{"compound": "TaRu", "space_group": "#123", "method": "r2SCAN", "DOS(EF) [per eV per atom]": 0.92}
{"compound": "Hf2Cr4Si5", "space_group": "#72", "method": "r2SCAN", "DOS(EF) [per eV per atom]": 0.46}
{"compound": "BiPdF6", "space_group": "#225", "method": "r2SCAN", "DOS(EF) [per eV per atom]": 0.21}
{"compound": "Ni5Al3Si2", "space_group": "#63", "method": "r2SCAN", "DOS(EF) [per eV per atom]": 0.33}
{"compound": "CaGaAl", "space_group": "#62", "method": "r2SCAN", "DOS(EF) [per eV per atom]": 0.24}
{"compound": "Cr3Te2S2", "space_group": "#12", "method": "r2SCAN", "DOS(EF) [per eV per atom]": 0.31}
{"compound": "HfZrMoRh", "space_group": "P4mm", "method": "r2SCAN", "DOS(EF) [per eV per atom]": 0.81}
{"compound": "Ca3Ni2Ga2", "space_group": "#57", "method": "r2SCAN", "DOS(EF) [per eV per atom]": 0.53}
{"compound": "TmFe4Ge2", "space_group": "#136", "method": "r2SCAN", "DOS(EF) [per eV per atom]": 0.49}
{"compound": "Ti3CrCo2", "space_group": "P4/mmm", "method": "r2SCAN", "DOS(EF) [per eV per atom]": 0.61}
{"compound": "CaPdAs", "space_group": "#62", "method": "r2SCAN", "DOS(EF) [per eV per atom]": 0.47}
{"compound": "SnTeI6", "space_group": "#12", "method": "r2SCAN+rVV10", "DOS(EF) [per eV per atom]": 0.042}
{"compound": "Nb3Mn8Ir", "space_group": "#156", "method": "r2SCAN", "DOS(EF) [per eV per atom]": 0.71}
{"compound": "Ca5Bi3O", "space_group": "I4/mcm", "method": "r2SCAN+rVV10", "DOS(EF) [per eV per atom]": 0.31}
{"compound": "Hf3Nb2B6", "space_group": "#65", "method": "r2SCAN", "DOS(EF) [per eV per atom]": 0.28}
{"compound": "SrCaRhP", "space_group": "#38", "method": "r2SCAN", "DOS(EF) [per eV per atom]": 0.19}